First-principles data

Calculations on InAu2Ag3 (space group C2/c) with r2SCAN meta-GGA yield a resistivity times mean free path along worst axis of 13.4 ×10⁻¹⁶ Ω m².

With r2SCAN meta-GGA, we obtain for AlZrSc6 (space group Cmmm) a nearest neighbours (Sc–Al) of 2.96 Å, a nearest neighbours (Sc–Sc) of 3.11 Å and a nearest neighbours (Sc–Zr) of 3.17 Å.

Calculations on Al2Ga3Y2 (space group Cmcm) with r2SCAN meta-GGA yield a field gradient Vzz (Al) of -1.53 ×10²¹ V/m², a field gradient's asymmetry (Al) of 0.16, a quadrupole coupling size (Al) of 5.42 MHz and a highest NQR line (Al) of 1.62 MHz.

Calculations on Re3HSe4 (space group Cmcm) with r2SCAN+rVV10 yield a volume of 20.4 Å³/atom.

With r2SCAN meta-GGA, we obtain for Al4Ag2Ca3 (space group C2/m) a field gradient Vzz (Ag) of 14.4 ×10²¹ V/m² and a field gradient's asymmetry (Ag) of 0.04.

With DFT (PBEsol), we obtain for Cr3AlC2 MAX phase (space group P63/mmc) a volume of 10.0 Å³/atom.

Calculations on TaNb (space group R-3m) with RPA@r2SCAN yield an energy of mixing from Nb and Ta in the Fd-3m structure of -10.46 meV/atom.

With r2SCAN+rVV10, we obtain for ZrSe2 on HfSeS a binding energy of 13.61 meV/Å², a spacing of 3.367 Å and an interface dipole of 0.032 eV.

With r2SCAN meta-GGA, we obtain for CdAgPt2 (space group I4/mmm) a theoretical band gap of 0.00 eV.

Calculations on Be2HgTe3 (space group Cc) with r2SCAN+rVV10 yield a formation energy of -0.34 eV/atom.

With r2SCAN+U, we obtain for HfCrCa2O6 (space group P21/c) a site moments (Cr) of 1.71 μB.

With r2SCAN meta-GGA, we obtain for Hf2CuLaN4 (space group Cmcm) a shear modulus of 120 GPa, a Young's modulus of 302 GPa, a Poisson ratio of 0.25, a density of 10.1 g/cm³, a hydrostatic bulk modulus of 204 GPa and a universal anisotropy index of 0.22.

With r2SCAN meta-GGA, we obtain for ZrPdAl2 (space group Cmcm) a states at the Fermi level of 0.36 per eV per atom.

Calculations on Cu5PSe4Cl2 (space group Amm2) with r2SCAN meta-GGA yield an electron density of states mass of 0.24 m_e, an effective density of conduction states at 300 K of 2.9e+18 per cm³, a distance to the next conduction band of 0.99 eV, a hole mass of 1.5 m_e, a hole density of states mass of 4.1 m_e and an effective density of valence states at 300 K of 2.1e+20 per cm³.

Calculations on Al3GaRh4La2 (space group P-4m2) with PET-OMat-S (machine-learned potential) yield a shear modulus (Hill average) of 26.21 GPa, a Young's modulus (Hill average) of 72.81 GPa, an elastic constant C11 of 154.8 GPa, an elastic constant C12 of 84.52 GPa, an elastic constant C13 of 86.97 GPa and an elastic constant C33 of 156.0 GPa.

Calculations on As replacing P (AsP) in SrP2 (space group P21/c) (4e site, x = 0.43, y = 0.6, z = 0.28, in the growth limit that most favours the defect) with r2SCAN with HSE06 band edges yield a formation energy with Fermi level at valence band top (charge 0) of 0.13 eV.